Compound, Space group, System, Theory, Remark, Result
Ni₄CaSi₄, #87, -, r2SCAN meta-GGA, -, elastic constant C11 201 GPa; elastic constant C12 146 GPa; elastic constant C13 54.6 GPa; elastic constant C33 333 GPa; elastic constant C44 45.7 GPa; elastic constant C66 99.6 GPa
Te2Br, Cm, -, r2SCAN+rVV10 shifted to the HSE06 gap, -, long-wavelength index of refraction 3.81; electronic dielectric constant 14.5; n at 589 nm 4.47; optical anisotropy Δn in the long-wavelength limit 1.303; birefringence at 589 nm 1.673; direct absorption onset at α = 1 μm⁻¹ 1.13 eV
Ni₂Ac₂Se, #166, -, r2SCAN+rVV10, -, L* value 70; CIELAB red-green coordinate a* 0.00; CIE 1976 b* coordinate 4; C* (CIELAB color) 4
Sc₇Y₃, #12, "(010) slab, d_slab = 7.0 Å", HISS, -, vacuum work function 2.70 eV
ordered Mg₀.₁₂₅Cd₀.₈₇₅Te, #216, (110) slab, r2SCAN meta-GGA, "on the MgCd3Te4 side of (110), next to Cd, Mg and Te", r2SCAN energy of H₂ fragments coadsorbed on neighboring sites 0.97 eV
bismuth trisulfide, #167, -, r2SCAN+rVV10 and r2SCAN, -, Froehlich coupling parameter of the electron polaron 0.909; electron polaron binding energy Ep 28 meV; electron polaron mass 0.36 m0; Fröhlich coupling constant α for holes 0.894; hole polaron stabilization energy 28 meV; m* (hole polaron) 0.39 m0
Mo₂ZnO₄, #2, -, r2SCAN+U shifted to the HSE06 gap, -, long-wavelength index of refraction 2.79; electronic dielectric constant 7.76; n at 589 nm 1.85; optical anisotropy Δn in the long-wavelength limit 0.705; birefringence at 589 nm 0.519; direct absorption onset at α = 1 μm⁻¹ 1.12 eV
BaMnB₂O₆, #148, at 600 kelvin, r2SCAN+U, -, size of cubic forces relative to harmonic forces in per cent for classical thermal motion 20; four-phonon percentage of the total scattering rate of heat-carrying phonons 17; coherences' conductivity κC as a percentage of total lattice thermal conductivity 13